Calculations on Y₄P₃S in I4/mmm with DFT (r2SCAN) yield a plasma frequency of 3.89 eV, a root mean square (RMS) electron velocity on the Fermi surface of 8.08 ×10⁵ m/s, a bulk resistivity × electron mean free path of 26.3 ×10⁻¹⁶ Ω m², a smallest intraband plasma frequency of 3.75 eV, an ωp,max of 3.97 eV and a resistivity–mean free path product along the best axis of 25.1 ×10⁻¹⁶ Ω m².
Calculations on CrPdAu₆ in P4/mmm with DFT (r2SCAN) yield an elastic shear modulus of 26.1 GPa, a Young modulus of 74.1 GPa, a transverse contraction ratio of 0.42, a ρ of 16.4 g cm⁻³, a modulus of hydrostatic compression of 148 GPa and a universal anisotropy factor AU of 0.80.
Calculations on MnHfO₃ in R3̄ with vdW-DF2 yield a max. atomic spin moment ms of 4.521 μ_B.
Calculations on monoclinic TiS₃ (101̄) with a cubic InSb (110) overlayer with r2SCAN+rVV10 with HSE06 band edges yield a barrier height for holes going from the film to the substrate of 0.518 eV.
Calculations on VFePdPt in I4̄m2 with DFT (r2SCAN) yield an imaginary part of the interband dielectric function at 3 eV of 23 and an imaginary part of the interband dielectric function at 5 eV of 7.0.
Calculations on ZrTa2B4 in Immm with DFT (r2SCAN) yield an imaginary part of the interband dielectric function at 0.5 eV of 51, an imaginary part of the interband dielectric function at 0.75 eV of 39, an imaginary part of the interband dielectric function at 1 eV of 37, an imaginary part of the interband dielectric function at 1.25 eV of 34, an imaginary part of the interband dielectric function at 1.5 eV of 26 and an imaginary part of the interband dielectric function at 2 eV of 21.
With r2SCAN+U, we obtain for NaMnNpBr6 in P-31c an E above hull of 35 meV atom⁻¹ and a ρ of 4.55 g cm⁻³.
With DFT (r2SCAN), we obtain for NaLi3SiO4 in I41/a a Vzz at the Na nucleus of -0.73 ×10²¹ V/m², an asymmetry parameter of the electric field gradient at Na of 0.97, a Na quadrupolar coupling magnitude of 1.83 MHz, a position of the highest-frequency peak in the sodium NQR spectrum of 1.05 MHz, a Vzz at the Si nucleus of 0.87 ×10²¹ V/m² and an asymmetry parameter of the electric field gradient at Si of 0.80.
With DFT (r2SCAN), we obtain for V8Fe in I4/mmm a ρ of 6.61 g cm⁻³.
With hybrid DFT (HSE06), we obtain for Cu₂Hg₂Sc₂TeS₅ in P1 a calculated bandgap energy of 1.52 eV.
With hybrid DFT (HSE06), we obtain for the Na_Cd–P_Te pair in CdTe (remark: the host may rearrange around Na_Cd–P_Te(0); a lower state of Na_Cd–P_Te(0) may be missing) a binding energy (positive if bound) for neutral defects of 0.99 eV.
With DFT (r2SCAN), we obtain for tetragonal CoSe an average cobalt spin moment with its induced spin polarisation included of 1.79 μ_B.